Calculations on RhB [P-6m2] with DFT (PBEsol) yield a lowest optical phonon at the zone centre (negative if imaginary) of 442.6 cm⁻¹, a mean linear thermal expansion coefficient at 300 K of 6.563 10⁻⁶/K, a thermal expansion coefficient across the c axis at 300 K of 7.581 10⁻⁶/K, a thermal expansion coefficient along the c axis at 300 K of 4.528 10⁻⁶/K, a mean Grüneisen parameter at 300 K of 1.772 and a heat capacity at constant pressure at 300 K of 39.84 J/(mol K).

With r2SCAN meta-GGA, we obtain for Ti2SnC [R-3m] an energy above hull of 50 meV/atom, a cohesive energy of 5.81 eV/atom, a states at Fermi level of 0.56 per eV per atom, an unenhanced Sommerfeld coefficient of 5.24 mJ/(mol K²), a density of 6.23 g/cm³ and a formation energy with spin-orbit coupling of -0.750 eV/atom. In experiments on Ti2SnC (P63/mmc), the density is 6.36 g/cm³.

Calculations on Mg4RhPt3 [I4/mmm] with r2SCAN meta-GGA yield an energy above hull of 4 meV/atom, a cohesive energy of 4.49 eV/atom, a states at Fermi level of 0.18 per eV per atom, an unenhanced Sommerfeld coefficient of 3.44 mJ/(mol K²), a density of 10.76 g/cm³ and a formation energy with spin-orbit coupling of -0.795 eV/atom.

With r²SCAN+rVV10, we obtain for Y2MnFeCl2 [P3m1] an energy above hull of 88 meV/atom, a cohesive energy of 4.46 eV/atom, a states at Fermi level of 0.24 per eV per atom, an unenhanced Sommerfeld coefficient of 3.42 mJ/(mol K²) and a density of 4.45 g/cm³.

With r2SCAN meta-GGA, we obtain for Sr3Au4Zn7 [C2/m] an energy above hull of 31 meV/atom, a cohesive energy of 2.57 eV/atom, a states at Fermi level of 0.38 per eV per atom, an unenhanced Sommerfeld coefficient of 12.7 mJ/(mol K²), a density of 8.63 g/cm³ and a formation energy with spin-orbit coupling of -0.481 eV/atom.

Calculations on Sn2SiO6 [P21] with PET-MAD, harmonic, at constant volume, on a structure that the potential relaxed and DFT didn't yield a harmonic heat capacity at 298 K by a learned potential of 154.8 J/(mol K).

Calculations on amorphous Ge28Sb16Te29Se27 with r²SCAN+rVV10 (remark: a learned potential made the glass) yield a vibrational entropy at 300 K of 5.39 k_B per atom and a zero-point energy of 22.1 meV/atom.

With r2SCAN meta-GGA, we obtain for BaMg2SbBi [P3m1] an entropy at 298.15 K of 202.90 J/(mol K).

With r2SCAN meta-GGA, we obtain for HfSn2SiO8 [Cmm2] a lowest optical phonon at the zone centre (negative if imaginary) of 104.8 cm⁻¹, a mean linear thermal expansion coefficient at 300 K of 3.464 10⁻⁶/K, a mean Grüneisen parameter at 300 K of 0.907, a heat capacity at constant pressure at 300 K of 213.6 J/(mol K) and an entropy at 298.15 K of 189.5 J/(mol K).

Calculations on ZrTa5 [Cmmm] with r2SCAN meta-GGA yield an energy above hull of 107 meV/atom, a cohesive energy of 7.48 eV/atom, a states at Fermi level of 1.46 per eV per atom, an unenhanced Sommerfeld coefficient of 20.70 mJ/(mol K²), a density of 14.71 g/cm³ and a formation energy with spin-orbit coupling of 0.096 eV/atom.

With r2SCAN meta-GGA, we obtain for Pd2AgAl [P4/mmm] a lowest optical phonon at the zone centre (negative if imaginary) of 103.7 cm⁻¹, a mean linear thermal expansion coefficient at 300 K of 12.80 10⁻⁶/K, a mean Grüneisen parameter at 300 K of 2.184, a heat capacity at constant pressure at 300 K of 96.80 J/(mol K) and an entropy at 298.15 K of 137.32 J/(mol K).

Calculations on CrCoGe [P63/mmc] with r2SCAN meta-GGA yield an energy above hull of 41 meV/atom, a cohesive energy of 4.11 eV/atom, a states at Fermi level of 0.73 per eV per atom, an unenhanced Sommerfeld coefficient of 5.19 mJ/(mol K²) and a density of 8.14 g/cm³.

With r²SCAN+rVV10, we obtain for Ba6Sb2AsSe [P21/c] an energy above hull of 87 meV/atom, a cohesive energy of 3.89 eV/atom, a states at Fermi level of 0.33 per eV per atom, an unenhanced Sommerfeld coefficient of 7.8 mJ/(mol K²), a density of 4.72 g/cm³ and a formation energy with spin-orbit coupling of -1.422 eV/atom.

Calculations on ZrTi4Ru [C2/m] with r2SCAN meta-GGA yield an energy above hull of 38 meV/atom, a cohesive energy of 5.38 eV/atom, a states at Fermi level of 0.89 per eV per atom, an unenhanced Sommerfeld coefficient of 12.66 mJ/(mol K²) and a density of 6.16 g/cm³.

With PBEsol+DMFT, we obtain for C11b TaNi2 an electronic heat capacity coefficient γ of 3.375 mJ/(mol K²).

Calculations on Nb3V2W4 [P-3m1] with r2SCAN meta-GGA yield an energy above hull of 65 meV/atom, a cohesive energy of 6.73 eV/atom, a states at Fermi level of 0.83 per eV per atom, an unenhanced Sommerfeld coefficient of 17.73 mJ/(mol K²), a density of 12.96 g/cm³ and a formation energy with spin-orbit coupling of 0.001 eV/atom.

Calculations on Ti5VMn4 [P4/mmm] with r2SCAN meta-GGA yield an energy above hull of 48 meV/atom, a cohesive energy of 4.18 eV/atom, a states at Fermi level of 1.05 per eV per atom, an unenhanced Sommerfeld coefficient of 24.6 mJ/(mol K²) and a density of 5.73 g/cm³.

With PBEsol+DMFT, we obtain for HfZrCoSi2 [I-4m2] an electronic heat capacity coefficient γ of 21.400 mJ/(mol K²).

With r²SCAN+rVV10, we obtain for amorphous La53Al41Zr6 oxide (remark: a learned potential made the glass) a vibrational entropy at 300 K of 2.53 k_B per atom and a zero-point energy of 67.1 meV/atom.

Calculations on Cu3Te2S2 [C2/m] with r2SCAN meta-GGA yield an energy above hull of 62 meV/atom, a cohesive energy of 3.29 eV/atom, a states at Fermi level of 0.50 per eV per atom, an unenhanced Sommerfeld coefficient of 8.26 mJ/(mol K²), a density of 5.91 g/cm³ and a formation energy with spin-orbit coupling of -0.131 eV/atom.

Calculations on Ti6Rh5Pd [Immm] with r2SCAN meta-GGA yield an energy above hull of 34 meV/atom, a cohesive energy of 5.69 eV/atom, a states at Fermi level of 0.97 per eV per atom, an unenhanced Sommerfeld coefficient of 27.4 mJ/(mol K²) and a density of 8.46 g/cm³.

Calculations on Sr3Pd2Au2Sn4 [Immm] with r2SCAN meta-GGA yield an energy above hull of 33 meV/atom, a cohesive energy of 3.79 eV/atom, a states at Fermi level of 0.49 per eV per atom, an unenhanced Sommerfeld coefficient of 12.6 mJ/(mol K²), a density of 7.62 g/cm³ and a formation energy with spin-orbit coupling of -0.754 eV/atom.

With r²SCAN+rVV10, we obtain for SiH [P-3m1] a vibrational entropy (50 K) of 3.2 J/(mol K), a vibrational entropy (100 K) of 8.8 J/(mol K), a vibrational entropy (200 K) of 19.6 J/(mol K), a vibrational entropy (298 K) of 29.6 J/(mol K), a vibrational entropy (600 K) of 53.4 J/(mol K) and a vibrational entropy (1000 K) of 74.4 J/(mol K).

Calculations on YMgCu4 [F-43m] with r2SCAN meta-GGA yield a vibrational entropy (50 K) of 16.8 J/(mol K), a vibrational entropy (100 K) of 65.4 J/(mol K), a vibrational entropy (200 K) of 147.0 J/(mol K), a vibrational entropy (298 K) of 202.2 J/(mol K), a vibrational entropy (600 K) of 304.2 J/(mol K) and a vibrational entropy (1000 K) of 379.8 J/(mol K).

Calculations on V3MoRh2 [Cmmm] with r2SCAN meta-GGA yield an energy above hull of 81 meV/atom, a cohesive energy of 5.36 eV/atom, a states at Fermi level of 1.14 per eV per atom, an unenhanced Sommerfeld coefficient of 16.08 mJ/(mol K²) and a density of 9.02 g/cm³.

With r2SCAN meta-GGA, we obtain for BaIrPd2In4 [R-3m] an energy above hull of 54 meV/atom, a cohesive energy of 3.87 eV/atom, a states at Fermi level of 0.42 per eV per atom, an unenhanced Sommerfeld coefficient of 7.84 mJ/(mol K²), a density of 8.92 g/cm³ and a formation energy with spin-orbit coupling of -0.492 eV/atom.

With ab initio molecular dynamics (r²SCAN, at a learned potential's melting point), we obtain for Y2CuGe4 [Amm2] a heat of fusion by ab initio dynamics of 160.3 kJ/mol, a change of volume on melting of 6.6 %, a volume of the crystal at the calculated melting point, by ab initio dynamics of 20.90 Å³ per atom, a density of the melt at the calculated melting point, by ab initio dynamics of 5.66 g/cm³, a mean diffusion coefficient of the melt's atoms at the calculated melting point, by ab initio dynamics of 1.5 10⁻⁵ cm²/s and a density of states at the Fermi level of the melt at the calculated melting point, by ab initio dynamics of 0.44 per eV and atom.

Calculations on Sc3S4 [I4/mmm] with r2SCAN meta-GGA yield an energy above hull of 49 meV/atom, a cohesive energy of 5.58 eV/atom, a states at Fermi level of 0.26 per eV per atom, an unenhanced Sommerfeld coefficient of 4.34 mJ/(mol K²) and a density of 3.17 g/cm³.

Calculations on La3Mg2Sn [Cmmm] with r2SCAN meta-GGA yield an energy above hull of 54 meV/atom, a cohesive energy of 3.47 eV/atom, a states at Fermi level of 1.02 per eV per atom, an unenhanced Sommerfeld coefficient of 14.40 mJ/(mol K²), a density of 5.18 g/cm³ and a formation energy with spin-orbit coupling of -0.395 eV/atom.

Calculations on defect chalcopyrite ZnGa2S4 with r²SCAN, harmonic, at constant volume yield a harmonic heat capacity at 298 K by r2SCAN of 155.4 J/(mol K). When ZnGa2S4 (phase not stated) is measured, the heat capacity is 164.6 J/(mol K) (300 K, smoothed values).

Calculations on MgNi2Al [Fm-3m] with r²SCAN, quasi-harmonic to first order, at constant pressure, with the electrons' part, if any yield a heat capacity at constant pressure at 300 K by r2SCAN of 92.8 J/(mol K).

With r²SCAN+rVV10, we obtain for Sr2MgP2 [Cmc21] an isochoric heat capacity (50 K) of 31.5 J/(mol K), an isochoric heat capacity (100 K) of 72.5 J/(mol K), an isochoric heat capacity (200 K) of 106.0 J/(mol K), an isochoric heat capacity (298 K) of 115.5 J/(mol K), an isochoric heat capacity (600 K) of 122.5 J/(mol K) and an isochoric heat capacity (1000 K) of 124.0 J/(mol K).